Simulation summary

Crystal & Space group & System & Theory & Remark & Result \\
\hline
MgHg2CdTe4 & I-42m, No. 121 & point defect V_{Mg}, in the growth that favours it most & r2SCAN+rVV10 with HSE06 band edges & further charges may be stable & formation energy with Fermi level in mid gap 1.06 eV \\
Sc2NiIr & P4/mmm & - & r2SCAN & - & colour CIELAB (L*) 69; colour CIELAB (a*) 11; colour CIELAB (b*) 8; colour CIELAB (C*) 14 \\